Calculated properties

We ran revTPSS on BeSc3PS4 (space group P-43m) and found that its unit cell volume is 176.3 Å³ and its number of atoms in the cell is 9.
We ran HSE06+D3 on erbium disilicide (space group P6/mmm) and found that its unit cell volume is 52.44 Å³, its number of atoms in the cell is 3 and its volume per atom is 17.48 Å³.
When LiAu3Al4Ge (space group Imm2) is calculated with PBEsol, the unit cell volume is 326.9 Å³ and the number of formula units Z is 2.
When BaLaN5Ti2 (space group P4/mmm) is calculated with PET-MAD-S 1.6 (machine-learned potential), the unit cell volume (Z = 1) is 128.2 Å³.